Computed values

r2SCAN+SOC gives La2Al2TeSe3 [Pm] a volume of the conventional unit cell of 208.1 Å³ and a number of atoms in the cell of 8.
vdW-DF-C09 predicts that WAs2 [I4/mmm] has a volume of the conventional unit cell of 107.9 Å³ and a number of atoms in the cell of 6.
vdW-DF3-opt2 predicts that TlBiS4 [P4/nbm] has a volume of the conventional unit cell (12 atoms) of 290.2 Å³ and a volume per atom of 24.18 Å³.
r2SCAN gives LaTm3S6 [P21/m] a volume of the conventional unit cell of 464.4 Å³ and a number of formula units Z of 2.
PET-OMAD-S (machine-learned potential) gives Ga7P4As3 [R3m] a volume of the conventional unit cell (hexagonal axes, Z = 3) of 889.7 Å³ and a volume per atom of 21.18 Å³.
PBE+D3(BJ) predicts that alpha-quartz SiO2 [P3221] has a volume of the conventional unit cell of 107.5 Å³ and a number of atoms in the cell of 9.
HSE12s+SOC predicts that Pt4AgPdPb2 [#139] has a volume of the conventional unit cell of 273.5 Å³ and a number of formula units Z of 2.
PBEsol gives Sc3GaN4 [#12] (remark: doubtful: it relaxed to a cell whose proportions differ from the given one's by over 8%) a volume of the conventional unit cell of 172.9 Å³ and a number of formula units Z of 2.
MACE-MPA-0 (machine-learned potential) predicts that RhCo5Al6 [P4/mmm] has a volume of the conventional unit cell (12 atoms) of 143.1 Å³.
r2SCAN gives Na9(N3)Cl8 [#12] a volume of the conventional unit cell (Z = 2) of 828.8 Å³.
r2SCAN predicts that LaScGa [#129] has a volume of the conventional unit cell (Z = 2) of 160.6 Å³.
LDA predicts that Ta4Cu3 [#191] has a volume of the conventional unit cell (7 atoms) of 101.5 Å³ and a volume per atom of 14.50 Å³.
PET-OMAD-S (machine-learned potential) predicts that Sc2In2AlN5 [#160] has a volume of the conventional unit cell (hexagonal axes) of 334.3 Å³ and a number of formula units Z of 3.
PBEsol predicts that CuAgZnSiTe4 [#82] has a volume of the conventional unit cell (Z = 2) of 439.4 Å³.
r2SCAN predicts that Zn4Ge5As6Te [#216] has a volume of the conventional unit cell (Z = 4) of 1492 Å³ and a volume per atom of 23.32 Å³.
PBEsol predicts that Ru8Ge [#139] has a volume of the conventional unit cell of 243.0 Å³ and a number of atoms in the cell of 18.
PBE gives ω-Ti a volume of the conventional unit cell (3 atoms) of 51.20 Å³ and a volume per atom of 17.07 Å³.
HISS predicts that CuInGe2O6 [R3] has a volume of the conventional unit cell (hexagonal axes, Z = 3) of 292.9 Å³.
r2SCAN predicts that Na3Y2NpS6 [#12] has a volume of the conventional unit cell of 556.1 Å³, a number of formula units Z of 2 and a volume per atom of 23.17 Å³.
PBE gives BAlP2 [#156] a volume of the conventional unit cell (Z = 1) of 64.69 Å³.
LDA gives ScPdAg [#194] a volume of the conventional unit cell of 99.84 Å³ and a number of atoms in the cell of 6.
PET-OMat-S (machine-learned potential) gives KFe2Se3 [#63] a volume of the conventional unit cell of 606.1 Å³ and a number of formula units Z of 4.
HSE06 predicts that NaBa3SrTa3O12 [#166] has a volume of the conventional unit cell (hexagonal axes) of 838.7 Å³ and a number of formula units Z of 3.
r2SCAN+rVV10 gives Cs3Fe2S4 [#62] a volume of the conventional unit cell (Z = 4) of 1065 Å³.